DFT results

trigonal Au3PSe4 (space group #164) was studied in r2SCAN, where its O2 mass uptake (step 1) equals 2.8 %.